Computed values

Calculations on GaKSe2 in C2/c with PBEsol yield a lowest ω_opt(Γ) (< 0 if imaginary) of 25.06 1/cm, a mean high-frequency relative permittivity of 4.868 and a long-wavelength refractive index n_∞ averaged over polarisation directions of 2.206.

Calculations on AgV in P4/nmm with PET-OMat-S (machine-learned potential) yield a lowest ω_opt(Γ) (< 0 if imaginary) of -80.53 1/cm.

With MACE-MPA-0 (machine-learned potential), we obtain for AuScBa2O6 in Fm-3m a lowest ω_opt(Γ) (< 0 if imaginary) of 102.9 1/cm.

With PBEsol, we obtain for ScNi2Ge2 in I4/mmm a lowest ω_opt(Γ) (< 0 if imaginary) of 99.86 1/cm.